Calculations on HfFe4Rh (F-43m) with DFT (r2SCAN) yield a mean Bader charge (Hf) of 1.62 e, a mean Bader charge (Fe) of -0.19 e and a mean Bader charge (Rh) of -0.87 e.
With r²SCAN+U shifted to the HSE06 gap, we obtain for O7 V3 Zn1 (#62) a refractive index at long wavelengths of 2.05, an electronic permittivity of 4.20, a refractive index at 589 nm of 2.11, a birefringence at long wavelengths of 0.198, a birefringence at 589 nm of 0.204 and a Abbe number of 22.